First-principles data

* Y3MgFe8 (space group R3m): r2SCAN meta-GGA average volume per atom 16.2 A^3/atom